| Compound | Symmetry | Case | experimental value | Theory | Remark | Result |
|---|---|---|---|---|---|---|
| Sn2ZnSr2OS6 | P-421m | - | band gap 3.52 eV (tetragonal) | r²SCAN+D3 | - | calculated smallest valence-to-conduction band separation at the same k-point 2.53 eV |
| Cs15BiP4O16Se4 | P1 | - | - | r²SCAN | - | ΔHf -2.03 eV/atom |
| PbLa3I3 | I4132 | - | - | r²SCAN+rVV10 | - | bulk modulus K 31 GPa |
| SnSi3C2Ge2 | Pm | neutral V_Si defect (site 6 of 6), simulation box of 32 atoms | - | HSEsol | - | electronic DOS in a window of about ±0.4 eV centered on the Fermi energy 0.108 states/eV per atom |
| NpSrTl2S4 | P2/m | neptunium-237 Mössbauer spectra | - | r²SCAN+rVV10 | - | Np isomer shift δ (vs. NpAl2) -2 mm/s |
| Cd5SSeTe3 | Cm | (0 1 0) face, 8.9 Å slab | - | HISS | - | VBM depth below vacuum 6.31 eV |
| CuNi2Si2 | P21/m | - | - | r²SCAN | - | mean atomic volume 11.6 Å³/atom |
| amorphous Se-As-Ga-Ge (28 at.% As, 12 at.% Ga and 11 at.% Ge, balance Se) | - | - | - | r²SCAN+rVV10 | a learned potential made the glass | optical relative permittivity ε_opt 9.45; static dielectric constant ε0 14.9 |
| CdZnO2 | P3m1 | - | - | r²SCAN shifted to the HSE06 gap | - | refractive index perpendicular to the c axis at 589 nm 2.36; n (E ∥ c, λ = 589 nm) 2.48 |
| Fe2RhRuSr2Si4 | C222 | - | - | r²SCAN | - | lowest optical-branch frequency at the BZ center (negative for an imaginary mode) 122.7 1/cm |
| Zn3AuNiPtZr3 | P3 | - | - | r²SCAN+SOC | - | electronic DOS in a window of about ±0.4 eV centered on the Fermi energy 0.552 states/eV per atom |
| Zr(PO4)F | C2/c | at 600 K | - | r²SCAN | - | lattice thermal conductivity 2.4 W m-1 K-1; isotopically pure κph 2.4 W m-1 K-1; lattice thermal conductivity κL for 100 nm grains 2.1 W m-1 K-1; lattice thermal diffusivity (D_lat) 0.90 mm²/s; heat capacity at constant volume (Cv) 2.62 MJ/(m³ K); heat-capacity-weighted anharmonic linewidth (% of frequency) 5.2 |
| amorphous Te-Sb-Ga-Ge (27 at.% Sb, 9 at.% Ga and 5 at.% Ge, balance Te) | - | - | - | r²SCAN+rVV10 | a learned potential made the glass | density (d) 5.692 g/cc; Young's modulus (Y) 23.991 GPa; ⟨CN⟩ 2.813; average bond length d_avg 2.813 angstrom; energy of formation from the elements -0.062 eV/atom |
| CaCu2Ge2 | I4/mmm | - | - | r²SCAN with spin–orbit coupling | The undoped crystal's own electrons and holes change the coefficient by 10 μV/K or more up to 10²¹ per cm³ at 300 K, up to 10²¹ at 600 K and up to 10²¹ at 900 K, and the second set's often at heavier doping and lower temperature too. Those values hang on the overlap, and on giving electrons and holes the same relaxation time. r2SCAN can close a real gap | intrinsic electrical conductivity in the a direction divided by the relaxation time at room temperature 610 ×10¹⁸ per Ω m s; intrinsic electrical conductivity in the a direction divided by the relaxation time at 600 K 610 ×10¹⁸ per Ω m s; intrinsic electrical conductivity in the a direction divided by the relaxation time at 900 K 610 ×10¹⁸ per Ω m s; c-axis electrical conductivity per relaxation time σ/τ of the undoped material at room temperature 970 ×10¹⁸ per Ω m s; c-axis electrical conductivity per relaxation time σ/τ of the undoped material at 600 K 960 ×10¹⁸ per Ω m s; c-axis electrical conductivity per relaxation time σ/τ of the undoped material at 900 K 950 ×10¹⁸ per Ω m s |
| Mg3CuZn2 | Cmmm | - | - | r²SCAN | - | ρλ figure of merit along the worst transport axis 9.65 ×10⁻¹⁶ Ω m² |
| GaNaGe2O6 clinopyroxene | - | - | - | r²SCAN | - | elastic constant C11 198 GPa; elastic constant C12 62.0 GPa; elastic constant C13 61.9 GPa; elastic constant C22 173 GPa; elastic constant C23 67.0 GPa; elastic constant C33 206 GPa |